r²SCAN+D3(BJ) run on C36H30N4 [P-1] (remark: doubtful: the cell isn't fully relaxed) finished: conventional cell volume = 669.2 Å³, number of atoms in the cell = 70, volume per atom = 9.560 Å³
r2SCAN run on SnNa₈O₆ [P6₃cm] finished: conventional cell volume (Z = 2) = 450.3 Å³
r²SCAN+rVV10 run on RhRbOF₄ [C2/m] finished: conventional cell volume (Z = 2) = 199.1 Å³, volume per atom = 14.22 Å³
r2SCAN run on Ga₂Cu₄ZrSc [P6̄m2] finished: conventional cell volume = 121.0 Å³, number of formula units Z = 1
PBEsol run on Ta3W4 [I4/mmm] finished: conventional cell volume (14 atoms) = 229.4 Å³
EAM (force field) run on AuNiPd₂ [R3̄m] finished: conventional cell volume (hexagonal axes, 12 atoms) = 175.6 Å³
LDA run on rock-salt RbI [Fm-3m] finished: conventional cell volume (Z = 4) = 358.1 Å³
PBEsol run on V₄ZrHf [Cm] finished: conventional cell volume (48 atoms) = 758.2 Å³
HSE06+D3 run on CdI2-type anhydrous magnesium chloride finished: conventional cell volume (Z = 1) = 64.35 Å³
MACE-MPA-0 (machine-learned potential) run on BaPbCa₂SbBiS [I4mm] finished: conventional cell volume = 486.1 Å³, number of atoms in the cell = 14
HSE06 run on 3C-aluminium nitride finished: conventional cell volume (Z = 4) = 83.20 Å³, volume per atom = 10.40 Å³
PBE run on Cu₅CdO₆ [P3m1] finished: conventional cell volume = 149.4 Å³, number of formula units Z = 1, volume per atom = 12.45 Å³
r2SCAN run on Zr₂ScN₃ [Pnnm] finished: conventional cell volume = 283.4 Å³, number of formula units Z = 4
PBE+U run on MnCs₆O₄ [P6₃mc] finished: conventional cell volume = 643.9 Å³, number of formula units Z = 2
PBE run on hcp copper [P6₃/mmc] finished: conventional cell volume (2 atoms) = 24.19 Å³, volume per atom = 12.09 Å³
AM05 run on ZrSi₂C₃ [Imm2] finished: conventional cell volume (12 atoms) = 144.3 Å³
MEAM (force field) run on hcp Mg [P63/mmc] finished: conventional cell volume = 46.34 Å³, number of atoms in the cell = 2
PBEsol run on Zr12BC6N5 [P-3m1] finished: conventional cell volume = 299.3 Å³, number of atoms in the cell = 24
PBEsol run on Li₆S₂HI [C2] finished: conventional cell volume = 361.0 Å³, number of formula units Z = 2, volume per atom = 18.05 Å³
WC run on Zn₂Ag₂Ba [I4/mmm] finished: conventional cell volume (10 atoms) = 224.1 Å³, volume per atom = 22.41 Å³
PBE run on alpha-disodium disulfide [P6̄2m] finished: conventional cell volume (12 atoms) = 279.9 Å³, volume per atom = 23.32 Å³
r2SCAN run on WGeSi [C2/m] finished: conventional cell volume = 170.8 Å³, number of formula units Z = 4, volume per atom = 14.23 Å³
r²SCAN+D3(BJ) run on RuS₄ [C2/c] finished: conventional cell volume = 438.4 Å³, number of atoms in the cell = 20
PBEsol run on Ba2UCuO6 [I4/m] finished: conventional cell volume = 290.9 Å³, number of atoms in the cell = 20
r²SCAN+rVV10 run on Nb₂CrTe₆ [P1̄] finished: conventional cell volume (Z = 2) = 496.4 Å³
LDA run on AuGa [I41/amd] finished: conventional cell volume = 132.0 Å³, number of formula units Z = 4
r²SCAN+U run on ZnCr₂O₄ (zinc chromite) [Fd3̄m] finished: conventional cell volume (Z = 8) = 577.9 Å³
r2SCAN run on AgNaO [P4₂/ncm] finished: conventional cell volume (Z = 4) = 180.8 Å³
r²SCAN+rVV10 run on Th₃Sr₃F₁₆ [P31m] finished: conventional cell volume (Z = 1) = 315.5 Å³
r²SCAN+U run on post-perovskite Fe2O3 [Cmcm] finished: conventional cell volume (20 atoms) = 191.2 Å³, volume per atom = 9.560 Å³
r2SCAN run on TaNbVN3 [Cm] finished: conventional cell volume = 121.5 Å³, number of atoms in the cell = 12
r2SCAN run on AuSr₄NaS₄ [Cmcm] finished: conventional cell volume (Z = 4) = 1077 Å³